DFT results

Compound  Symmetry  Method  Result
NiPtCu8  P4/m  r2SCAN  unit cell volume (Z = 1) 117.7 Å³
Si3As4  P6_3/m, no. 176  PBE  cell volume V (14 atoms) 358.9 Å³
In2GaAlO6  P-6m2  LDA  unit-cell volume 109.7 Å³; number of formula units Z 1
Tl2TeBr6  P4/mnc  BEEF-vdW  unit cell volume (Z = 2) 690.1 Å³; volume per atom 38.34 Å³
GaPSe4  I-4, no. 82  PBE  volume of the conventional unit cell 334.8 Å³; number of formula units Z 2
K2Ta2Se3S  P3m1, no. 156  MS-B86bl  unit-cell volume 178.4 Å³; number of formula units Z 1; volume per atom 22.30 Å³
CsKTe  P4/nmm, no. 129  PET-OMAD-S+D3(BJ) (machine-learned potential)  cell volume 252.8 Å³; number of atoms in the cell 6; volume per atom 42.13 Å³
Ga2TeSe  R3m  PET-OMat-S+D3(BJ) (machine-learned potential)  volume of the conventional unit cell (hexagonal axes) 325.9 Å³; number of formula units Z 3; volume per atom 27.15 Å³